First-principles data

formula & space group & system & theory & remark & result \\
\hline
GePd$_3$Sr$_2$ & R-3m, #166 & - & DFT (r2SCAN) & - & interband ε2 (0.5 eV) 39; interband ε2 (0.75 eV) 45; interband ε2 (1 eV) 42; interband ε2 (1.25 eV) 24; interband ε2 (1.5 eV) 16; interband ε2 (2 eV) 13 \\
a-Ti$_{0.38}$Ba$_{0.31}$Nb$_{0.31}$O$_{1.845}$ & - & - & r²SCAN+rVV10 & a learned potential made the glass & harmonic heat capacity (100 K) 0.208 J/(g K); harmonic heat capacity (150 K) 0.297 J/(g K); harmonic heat capacity (200 K) 0.365 J/(g K); harmonic heat capacity (250 K) 0.415 J/(g K); harmonic heat capacity (300 K) 0.453 J/(g K); harmonic heat capacity (400 K) 0.502 J/(g K) \\
Mn$_3$O$_8$Pd & R-3m, #166 & at 300 K & r²SCAN+U+rVV10 & - & lattice thermal conductivity 85 W/(m K); isotopically pure lattice thermal conductivity 88 W/(m K); lattice thermal conductivity in 100 nm grains 37 W/(m K); lattice thermal diffusivity 32 mm²/s; isochoric heat capacity 2.67 MJ/(m³ K); heat capacity weighted anharmonic linewidth percent of frequency 0.31 \\
Ca$_2$Cu$_3$Ga$_6$ & P-62m, #189 & - & DFT (r2SCAN) & - & formation energy -0.35 eV per atom \\
MoO$_6$Ta$_2$ & P-31m, #162 & - & r²SCAN+U & - & energy above hull 143 meV/atom; density 8.58 g/cm³; formation energy with spin-orbit coupling -2.721 eV/atom \\
MgO$_8$Zn$_7$ & P3m1, #156 & - & strained cells' stresses (r²SCAN) & - & longitudinal modulus, as AMSET was given it 204 GPa \\
Nb$_2$NiZn$_3$ & P6$_3$/mmc, #194 & - & DFT (r2SCAN) & - & quadrupole coupling size (Ni) 0.623 MHz; highest NQR line (Ni) 0.312 MHz; field gradient Vzz (Zn) 3.24 ×10²¹ V/m²; field gradient's asymmetry (Zn) 0.34; quadrupole coupling size (Zn) 9.55 MHz; highest NQR line (Zn) 2.80 MHz \\
Al$_4$Ba$_3$O$_9$ & P-1, #2 & Cr$_\text{Al}$ defect, site 2i at 0.26 0.72 0.43, in the growth that favours it most & r²SCAN with HSE06 band edges & - & formation energy with Fermi level at valence band top (charge +2) -3.39 eV; formation energy with Fermi level at valence band top (charge +1) -2.16 eV; formation energy with Fermi level at valence band top (charge 0) 1.46 eV; formation energy with Fermi level at valence band top (charge -1) 5.98 eV; formation energy with Fermi level at valence band top (charge -2) 11.21 eV \\
Br$_2$Cl$_4$Cs$_2$Hf & C2/m, #12 & (100) surface, 6.4 Å film & HISS+SOC & doubtful: it includes the strain energy of another functional's geometry & surface energy 0.09 J/m² \\
Co$_2$MnSn (100)/NaBr (100) & - & - & r²SCAN+rVV10 & - & shortest distance across 2.89 Å; interface dipole 1.31 eV \\
Ba2Ca2Sb2O & I4/mmm & - & DFT (LDA) & doubtful: it includes the strain energy of another functional's geometry & formation energy -1.77 eV per atom \\
AgNi3Al4 & Cmmm & - & WC & - & density of states within about 0.2 eV of the Fermi level 0.327 states/eV per atom \\
BLaSe$_3$ & Pna2$_1$, #33 & - & DFT (r2SCAN) & signs depend on the cell's orientation & piezoelectric stress coefficient (e15) -0.29 C/m²; piezoelectric stress coefficient (e24) -0.12 C/m²; piezoelectric stress coefficient (e31) -0.17 C/m²; piezoelectric stress coefficient (e32) -0.16 C/m²; piezoelectric stress coefficient (e33) 0.06 C/m² \\
Ca$_2$Ta$_2$O$_7$ (100)/BaGeF$_6$ (10-10) & - & - & r²SCAN+rVV10 & - & work of separation 0.71 J/m²; shortest distance across 2.25 Å; interface dipole 1.17 eV \\
Cl$_5$Rb$_2$STa & I4mm, #107 & neutral v$_\text{Cl}$ defect (5-fold site), 36-atom cell, from the pure elements & SevenNet-0 (machine-learned potential) & - & formation energy 1.52 eV \\
a-La–Si–O (18.2 at.% La, 18.2 at.% Si and 63.6 at.% O) & - & C$_\text{Si}$ defect, mean over sites & hybrid DFT (HSE06) & this method missed its lab check; a learned potential made the glass; only 2 of 6 sites gave a value & vertical level above valence band (charge +1 to 0) 2.63 eV; vertical level below conduction band (charge +1 to 0) 3.29 eV \\
O$_3$Pb$_2$ & R-3, #148 & N$_\text{O}$ defect, in equilibrium with the phases into which the crystal would decompose & r²SCAN+rVV10 with HSE06 band edges & further charges may be stable & formation energy with Fermi level at valence band top (charge +2) 3.56 eV; formation energy with Fermi level at valence band top (charge +1) 4.19 eV; formation energy with Fermi level at valence band top (charge 0) 4.94 eV; formation energy with Fermi level at valence band top (charge -1) 5.85 eV \\
BiFeIn$_2$O$_6$ & R3, #146 & at 600 K & r²SCAN+U & - & median free path (heat carriers) 26 nm; median speed (heat carriers) 2.6 km/s; median lifetime (heat carriers) 7.1 ps \\
Zr$_2$Ga contact to H-terminated diamond (001) & - & - & DFT (r2SCAN) & - & interface energy 2.05 J/m² \\
GaAs (110)/CuInSe$_2$ (110) heterojunction & - & - & r²SCAN+rVV10 with HSE06 band edges & - & valence offset (film less substrate) 0.242 eV; conduction offset (film less substrate) 0.807 eV \\
Cd$_2$SeTe$_2$Zn & Cmc2$_1$, #36 & - & hybrid DFT (HSE06) & - & calculated least direct gap 1.69 eV \\
ZrOS & P213 & - & DFT (r2SCAN) & - & bulk modulus 143 GPa \\
Mo$_3$Ta$_3$W$_2$ & Imm2, #44 & +0.5% biaxial strain in the (010) plane & DFT (r2SCAN) & - & volume 16.6 Å³ per atom \\
minium (O$_4$Pb$_3$) & - & p-type transport & r²SCAN+SOC & - & Seebeck coefficient at 300 K (doping 1e+18 per cm³) 646 μV/K; Seebeck coefficient at 300 K (doping 1e+19 per cm³) 449 μV/K; Seebeck coefficient at 300 K (doping 1e+20 per cm³) 258 μV/K; Seebeck coefficient at 300 K (doping 1e+21 per cm³) 96 μV/K \\